## ULuBa2O6 (I4/m, no. 87)
r2SCAN+U results
theoretical electronic band gap: 2.84 eV

## Cu5Fe (Amm2, no. 38)
r2SCAN meta-GGA results
bare plasma frequency ωpl: 4.64 eV
root-mean-square Fermi velocity: 4.45 ×10⁵ m/s
λ × ρ0: 11.4 ×10⁻¹⁶ Ω m²
smallest principal plasma frequency: 3.09 eV
ωp,max: 5.74 eV
electrical resistivity times electron mean free path (ρ·λ) for transport along the best axis: 7.47 ×10⁻¹⁶ Ω m²

## Ti4PtS8 (C2/m, no. 12)
r2SCAN meta-GGA results
Pt 5d PDOS at EF (states/eV/Pt atom): 0.31
Ti 3d PDOS at EF (states/eV/Ti atom): 0.48
S 3p PDOS at EF (states/eV/S atom): 0.085

## Zn3SeTe2 (Cc, no. 9)
r2SCAN meta-GGA results
mean atomic volume: 26.5 Å3/atom

## CoMgO3 (Pnma, no. 62)
r2SCAN+U results
magnetization M: 0.20 μ_B/atom

## InK2TlCl4 (P2/m, no. 10)
PET-OMAD-S (machine-learned potential) results
lowest ω_opt(Γ) (< 0 if imaginary): 29.95 cm⁻¹

## Co3GdBa4O12 (Cm, no. 8)
r2SCAN+U shifted to the HSE06 gap results
refractive index n (λ → ∞): 2.47
electronic dielectric constant: 6.08
RI at 589 nm: 3.03
long-wavelength birefringence: 0.137
double refraction for 589 nm light: 0.251
direct absorption edge (α = 1 μm⁻¹): 1.98 eV

## Mg4PbTeS2Se2 (Cm, no. 8)
PET-OMAD-S (machine-learned potential) results
incompressibility: 53 GPa

## Ga2RhV (Fm-3m, no. 225)
r2SCAN meta-GGA results
theoretical electronic band gap: 0.00 eV

## Zn4PSeSCl(102) slab (I-4, no. 82)
r2SCAN meta-GGA results
E_surf: 0.50 J m⁻²

## HgPbTl2Br4 (C2/m, no. 12)
r2SCAN+rVV10 results
average electron effective mass: 0.34 m₀

## Ga4AuSb (R-3m, no. 166)
PET-MAD-S 1.6 (machine-learned potential) results
formation energy: -0.01 eV atom⁻¹